Within r²SCAN, EuCuAs [P63/mmc, No. 194] is found to have an isochoric heat capacity (50 K) of 31.5 J/(mol K), an isochoric heat capacity (100 K) of 56.1 J/(mol K), an isochoric heat capacity (200 K) of 69.0 J/(mol K), an isochoric heat capacity (298 K) of 72.0 J/(mol K), an isochoric heat capacity (600 K) of 74.1 J/(mol K) and an isochoric heat capacity (1000 K) of 74.7 J/(mol K).
Zr3Co2Ge4 [C2/m, No. 12] was studied in r²SCAN, where its energy above hull equals 30 meV/atom, its cohesive energy equals 5.30 eV/atom, its states at Fermi level equals 0.26 per eV per atom, its unenhanced Sommerfeld coefficient equals 5.40 mJ/(mol K²) and its density equals 7.66 g/cm³.
Within PET-OMat, harmonic, at constant volume, on a structure that the potential relaxed and DFT didn't, MnAl3Ge [Pmm2] is found to have a harmonic heat capacity at 298 K by a learned potential of 112.0 J/(mol K).
Within r²SCAN, CaYAu2 [P4/mmm] is found to have an energy above hull of 37 meV/atom, a cohesive energy of 4.13 eV/atom, a states at Fermi level of 0.63 per eV per atom, an unenhanced Sommerfeld coefficient of 5.92 mJ/(mol K²), a density of 9.42 g/cm³ and a formation energy with spin-orbit coupling of -0.889 eV/atom.
Ca3Ta3VN8 [R-3m, No. 166] was studied in r²SCAN, where its energy above hull equals 81 meV/atom, its cohesive energy equals 6.22 eV/atom, its states at Fermi level equals 0.29 per eV per atom, its unenhanced Sommerfeld coefficient equals 10.3 mJ/(mol K²), its density equals 7.39 g/cm³ and its formation energy with spin-orbit coupling equals -1.339 eV/atom.
Within r²SCAN, Sc3Pd12Zn [P4/mmm, No. 123] is found to have an energy above hull of 17 meV/atom, a cohesive energy of 4.65 eV/atom, a states at Fermi level of 0.71 per eV per atom, an unenhanced Sommerfeld coefficient of 26.9 mJ/(mol K²) and a density of 9.95 g/cm³.
Y6C2OS3 [C2/m, No. 12] was studied in r²SCAN, where its energy above hull equals 20 meV/atom, its cohesive energy equals 6.26 eV/atom, its states at Fermi level equals 0.26 per eV per atom, its unenhanced Sommerfeld coefficient equals 7.3 mJ/(mol K²) and its density equals 5.04 g/cm³.
MgAg5 [Cmmm] was studied in r²SCAN, where its energy above hull equals 1 meV/atom, its cohesive energy equals 2.76 eV/atom, its states at Fermi level equals 0.27 per eV per atom, its unenhanced Sommerfeld coefficient equals 3.84 mJ/(mol K²) and its density equals 8.98 g/cm³.
Within r²SCAN+rVV10, Y2Bi [I4/mmm, No. 139] is found to have an energy above hull of 28 meV/atom, a cohesive energy of 4.51 eV/atom, a states at Fermi level of 0.79 per eV per atom, an unenhanced Sommerfeld coefficient of 5.61 mJ/(mol K²), a density of 7.30 g/cm³ and a formation energy with spin-orbit coupling of -0.734 eV/atom.
Pd5In3 with Au substituted for 10 of the 20 Pd atoms and Sn for 1 of the 12 In atoms was studied in r²SCAN, where its volume change on forming from the elements equals -10.7 %, its heat of formation equals -0.388 eV/atom and its energy above competing phases equals 0.0101 eV/atom.
MnPt5Si [P4/mmm] was studied in r²SCAN, where its energy above hull equals 6 meV/atom, its cohesive energy equals 5.81 eV/atom, its states at Fermi level equals 0.55 per eV per atom, its unenhanced Sommerfeld coefficient equals 9.03 mJ/(mol K²), its density equals 16.48 g/cm³ and its formation energy with spin-orbit coupling equals -0.593 eV/atom.
Within PBEsol+DMFT, CoGe (cobalt monogermanide) [Pnma, No. 62] (same cell size and shape as CoSi) is found to have an electronic heat capacity coefficient γ of 4.832 mJ/(mol K²).
TaTiNb4Ge4 [P4/m, No. 83] was studied in PBEsol+DMFT, where its electronic heat capacity coefficient γ equals 15.37 mJ/(mol K²).
Ba8IrAg2Au [P2/m, No. 10] was studied in r²SCAN, where its energy above hull equals 25 meV/atom, its cohesive energy equals 3.01 eV/atom, its states at Fermi level equals 0.68 per eV per atom, its unenhanced Sommerfeld coefficient equals 19.2 mJ/(mol K²), its density equals 4.87 g/cm³ and its formation energy with spin-orbit coupling equals -0.281 eV/atom.
BaAu4Sn6 [P-6m2, No. 187] was studied in r²SCAN, where its energy above hull equals 112 meV/atom, its cohesive energy equals 3.44 eV/atom, its states at Fermi level equals 0.36 per eV per atom, its unenhanced Sommerfeld coefficient equals 9.5 mJ/(mol K²), its density equals 9.92 g/cm³ and its formation energy with spin-orbit coupling equals -0.235 eV/atom.
Sr2Pd6AuGe [C2/m, No. 12] was studied in r²SCAN, where its energy above hull equals 73 meV/atom, its cohesive energy equals 4.10 eV/atom, its states at Fermi level equals 0.35 per eV per atom, its unenhanced Sommerfeld coefficient equals 8.3 mJ/(mol K²), its density equals 8.56 g/cm³ and its formation energy with spin-orbit coupling equals -0.549 eV/atom.